Eu2O2(SO4) (space group C2/c) was studied in vdW-DF3-opt2, where its calculated band gap equals 0.0 eV.
Within r2SCAN+rVV10, Ba₈P₅Se (space group I-4) is found to have a field gradient Vzz (Se) of 3.28 ×10²¹ V/m² and a field gradient's asymmetry (Se) of 0.00.
ordered K₀.₅Li₀.₅YO₂ (space group Cmcm) was studied in HSE06, where its calculated band gap equals 5.2 eV.
Within r2SCAN+rVV10, Tb₈Cu₃Te₁₆ (space group P1) is found to have a density of 7.58 g/cm³, an energy above competing phases of 13 meV/atom and a states at Fermi level of 0.06 per eV per atom.
Within r2SCAN, Rh₄Cu₂B₃ (space group Amm2) is found to have a reflectance (450 nm) of 48 %, a reflectance (550 nm) of 52 %, a reflectance (633 nm) of 53 % and a reflectance (650 nm) of 54 %.
Mg₃MnN₃ (space group Cmcm) was studied in r2SCAN, where its mean field temperature equals 90 K, its Curie Weiss temperature equals -125 K, its magnon bandwidth equals 29 meV and its fastest magnon speed equals 13 km/s.
Within r2SCAN with HSE06 band edges, Fe on Ti's site in BaTi2O5 (space group Pnma) (site 4c at 0.27 0.25 0.9) is found to have a transition level above valence band (+1/0) of 1.58 eV, a transition level below conduction band (+1/0) of 2.95 eV, a transition level above valence band (0/-1) of 2.24 eV, a transition level below conduction band (0/-1) of 2.29 eV and a transition level above valence band (-1/-2) of 4.05 eV.
Ta₂O₅ (tantalum pentoxide) (space group Pmmn) was studied in r2SCAN, where its highest mode slope equals 7.3 cm-1/GPa, its highest mode Gruneisen parameter equals 1.55 and its bulk modulus equals 214 GPa.
Within r2SCAN, Fe₃Co₄ (space group P4/mmm) is found to have a density of 8.42 g/cm³, an energy above competing phases of 5 meV/atom, a cohesive energy of 4.88 eV/atom and a states at Fermi level of 0.44 per eV per atom.
Rb₄Sc₃PuTe₈ (space group R-3m) was studied in r2SCAN+rVV10 shifted to the HSE06 gap, where its calculated onset above band gap equals 0.40 eV, its onset of direct absorption at 10 per μm equals 2.38 eV, its direct absorption at 589 nm equals 2.5 per μm and its efficiency of an ideal solar cell 0.5 μm thick by direct absorption equals 20.5 %.
Within r2SCAN, PdPt₂Cu₂ (space group Cmmm) is found to have a plasma frequency of 6.42 eV, a rms Fermi velocity of 5.53 ×10⁵ m/s, a resistivity times mean free path of 7.60 ×10⁻¹⁶ Ω m², a lowest plasma frequency of 4.80 eV, a highest plasma frequency of 7.47 eV and a resistivity times mean free path along best axis of 5.60 ×10⁻¹⁶ Ω m².
Ag₂TcBr₄F₂ (space group P-1) was studied in r2SCAN+rVV10 shifted to the HSE06 gap, where its refractive index at 589 nm (at 52° from b) equals 2.14, its refractive index at 589 nm (at 45° from c) equals 2.52 and its refractive index at 589 nm (at 45° from a) equals 2.54.
Within r2SCAN+rVV10, the (101) surface plane of PdS (palladium sulfide) (space group P4₂/mmc) (12.1 Å slab) is found to have a surface electron affinity of 5.4 eV.
Within r2SCAN0, chalcopyrite CuInSe2 (space group I-42d) is found to have an elastic constant C33 of 83.3 GPa, an elastic constant C44 of 35.0 GPa and an elastic constant C66 of 34.3 GPa.
Within r2SCAN+rVV10, BaCuBi (space group P6₃/mmc) is found to have a nearest neighbours (Cu–Bi) of 2.71 Å and a nearest neighbours (Ba–Cu) of 3.61 Å.
Ba3Pd2Bi4 (space group C2/m) was studied in r2SCAN+rVV10, where its volume equals 33 Å³ per atom.
Hole carriers in ZnAl₄As₄Se (space group R3m) was studied in r2SCAN with spin–orbit coupling, where its highest power factor over relaxation time (with a coefficient of at least 100 microvolt per K, 300 K) equals 2.8 ×10¹⁰ W/(m K² s) and its highest power factor over relaxation time (with a coefficient of at least 100 microvolt per K, 600 K) equals 13 ×10¹⁰ W/(m K² s).
Within HSE06, Cr₂S₃ (chromium(III) sulfide) (space group R-3m) is found to have a calculated band gap of 2.1 eV. Measurements on Cr2S3 (phase not stated) find a band gap of 0.9 eV.
Within r2SCAN, IrGa on β-Ga2O3(100) is found to have an interface energy of 0.26 J/m².
Within r2SCAN, Li₅Ti₂TaSi₃O₁₅ (space group Cmme) is found to have a calculated band gap of 3.8 eV.
Within r2SCAN with HSE06's shift, amorphous Ge₄₈Te₃₇S₁₅ (remark: a learned potential made the glass) is found to have a refractive index at 1550 nm of 4.451.
Hole carriers in Cu₂Sb (dicopper antimonide) (space group P4/nmm) was studied in r2SCAN with spin–orbit coupling (remark: The undoped crystal's own electrons and holes change the coefficient by 10 μV/K or more up to 10²¹ per cm³ at 300 K, up to 10²¹ at 600 K and up to 10²¹ at 900 K, and the second set's often at heavier doping and lower temperature too. Those values hang on the overlap, and on giving electrons and holes the same relaxation time. r2SCAN can close a real gap), where its Seebeck coefficient at 600 K (doping 1e+18 per cm³) equals 3 μV/K, its Seebeck coefficient at 600 K (doping 1e+19 per cm³) equals 3 μV/K, its Seebeck coefficient at 600 K (doping 1e+20 per cm³) equals 3 μV/K and its Seebeck coefficient at 600 K (doping 1e+21 per cm³) equals 3 μV/K.
Within r2SCAN, RhIrAl2 (space group P4/mmm) is found to have an electrons per atom (filled shells, Rh 4d) of 8.5, a band centre from the Fermi level (filled shells, Rh 4d) of -3.69 eV, an electrons per atom (filled shells, Ir 5d) of 8.2, a band centre from the Fermi level (filled shells, Ir 5d) of -4.06 eV, an electrons per atom (filled shells, Al 3p) of 2.1 and a band centre from the Fermi level (filled shells, Al 3p) of -5.30 eV.
Within r2SCAN+rVV10, Na2PaI8 (space group C2/m) is found to have an electrons per atom (filled shells, Pa 6d) of 2.8, an electrons per atom (filled shells, Pa 5f) of 1.7, a band centre from the Fermi level (filled shells, Pa 5f) of -2.12 eV, an electrons per atom (filled shells, I 5p) of 5.2 and a band centre from the Fermi level (filled shells, I 5p) of -2.50 eV.